{"formula": "SrCa2P2", "sg": "P-3m1, No. 164", "xc": "PBEsol", "unit cell volume [Å³]": 138.4, "number of atoms in the cell": 5}
{"formula": "C32H26P2O4", "sg": "P-1, No. 2", "xc": "vdW-DF3-opt2", "cell volume (64 atoms) [Å³]": 590.8}
{"formula": "DySb3Se6", "sg": "P21/m, No. 11", "xc": "r2SCAN+rVV10", "unit cell volume (Z = 2) [Å³]": 538.4, "volume per atom [Å³]": 26.92}
{"formula": "Mn2As5P3", "sg": "P1", "xc": "MS0", "conventional cell volume (10 atoms) [Å³]": 166.4}
{"formula": "ordered Zr0.25Ti0.75CoGe", "sg": "Cm, No. 8", "xc": "PET-OMat-S (machine-learned potential)", "cell volume V [Å³]": 351.2, "number of atoms in the cell": 24}
{"formula": "Cr3MnSe4", "sg": "P2/m, No. 10", "xc": "PBEsol", "volume of the conventional unit cell (8 atoms) [Å³]": 131.7, "volume per atom [Å³]": 16.46}
{"formula": "Co2PtAl3", "sg": "P4/mmm", "xc": "MACE-MPA-0 (machine-learned potential)", "remark": "doubtful: it relaxed to a cell whose proportions differ from the given one's by over 8%", "volume of the unit cell [Å³]": 75.34, "number of formula units Z": 1}
{"formula": "YFeAl2", "sg": "Cmcm", "xc": "r2SCAN", "unit cell volume [Å³]": 295.0, "number of formula units Z": 4}
{"formula": "kotoite-type Mg3(BO3)2", "xc": "r2SCAN", "cell volume V [Å³]": 203.9, "number of atoms in the cell": 22, "volume per atom [Å³]": 9.270}
{"formula": "TcIrSi3", "sg": "Pbcn", "xc": "r2SCAN", "unit cell volume [Å³]": 564.0, "number of formula units Z": 8, "volume per atom [Å³]": 14.10}
{"formula": "Bi3SbSe6", "sg": "P21/m, No. 11", "xc": "PBEsol", "unit-cell volume [Å³]": 564.8, "number of formula units Z": 2, "volume per atom [Å³]": 28.24}
{"formula": "fluorite-type PtAl2", "xc": "PBEsol", "unit cell volume [Å³]": 204.6, "number of formula units Z": 4, "volume per atom [Å³]": 17.05}